DFT results

Q: What does r²SCAN+U give for monoclinic CaNi2O4 in No. 15?
A: The energy above hull (E_hull) is 83 meV per atom and the calculated density is 4.74 g/cm^3.

Q: What does DFT (PBEsol) give for monoclinic Sc2MnFeCoAl in No. 10 (2 + 2 superlattice)?
A: The atomic volume is 14.2 Å3/atom.